Computed values

compound; symmetry; case; theory; result
monoclinic AgCuGa; Cc; -; PET-OMat-S (machine-learned potential); lowest optical-branch frequency at the BZ center (negative for an imaginary mode) 56.57 1/cm
monoclinic MnHfSe4; P2/m; -; r2SCAN+rVV10; ΔEf -1.1 eV per atom
CoNi7Si8; P-1; -; DFT-r2SCAN; volume per atom 12 Å3/atom
triclinic C12H24N6O6S4; P-1; -; r2SCAN+rVV10; "C 2p orbital occupancy per atom 2.7; centroid of the occupied C 2p PDOS (E_VBM = 0) -5.08 eV; H 1s orbital occupancy per atom 0.6; centroid of the occupied H 1s PDOS (E_VBM = 0) -6.84 eV; O 2p orbital occupancy per atom 4.9; centroid of the occupied O 2p PDOS (E_VBM = 0) -3.59 eV"
hexagonal Mg4Pt2InAl; P-6m2; Zn(In), 1 out of 4; r2SCAN+SOC; substitution energy 0.0 eV
orthorhombic YScPt2; Amm2; -; DFT-r2SCAN; "DOS at the Fermi level (SOC included) 0.69 per eV per atom; cohesive energy including spin-orbit coupling 5.85 eV per atom"
KZnMnCl5; C2/c; -; DFT-HSE06; theoretical smallest direct band-gap energy Eg,dir 5.21 eV
NaLi2SbBr6; R-3; -; r2SCAN+D3(BJ)-ATM; "lowest optical-branch frequency at the BZ center (negative for an imaginary mode) 51.67 1/cm; ε∞ (isotropic average) 3.763; n_avg (long-wavelength limit, mean over directions) 1.940; double refraction (ne − no) -0.178"
C17H13F3O2S; P-1; -; r2SCAN+rVV10; "m*_DOS (electrons) 2.7 m0; effective density of states for electrons at room temperature 1.1e+20 per cm³; gap to the next-higher conduction band 0.06 eV; hole effective mass 21 m0; valence-band density-of-states effective mass 9.2 m0; effective density of states at the valence band edge at room temperature 7e+20 per cm³"
orthorhombic TiIrCoCu; Pmmm; -; DFT-PBEsol; volume per atom 13 Å3/atom
tetragonal Co3Cu5; P4/mmm; -; PBEsol+DMFT at 600 K with a fixed double counting; spectral weight on magnetic ions normalised to the total at the poorer edge of the DMFT energy gap, assigned 0 if there is no gap or a broad band sets it 0.00 %
trigonal Sb4TeSe3Cl4; P3m1; -; HSE06+D3; "theoretical minimum direct band gap 1.663 eV; directional harmonic mean hole mass ⟨1/mh*⟩⁻¹ 1.087 m0"